Computed values

indium gallium nitride (In4GaN5) in I-4, No. 82 by vdW-DF-C09 => cell volume per atom 15 A^3/atom